We ran HSE06 on AlB2-type MnB2 (remark: in its own antiferromagnetic order) and found that its net magnetic moment is 0.00 μB/formula unit. We ran r2SCAN+U on Ca2AgNi2V3O12 (space group P21/c) and found that its total magnetic moment is 0.00 μB per formula unit.